DFT results

| compound | space group | theory | result |
|---|---|---|---|
| TiVO4 | Cmmm, #65 | DFT-PBEsol | total spin moment 1.00 μB/formula unit |
| MgZn3S4 | P-43m | DFT-r2SCAN | total spin moment per formula unit 0.00 μB |
| Y2OS2 | P2_1/c, #14 | DFT-r2SCAN | net magnetic moment per formula unit 0.00 μB |
| Zr6Cu5Al | Immm, #71 | DFT-r2SCAN | magnetic moment 3.54 μB/formula unit |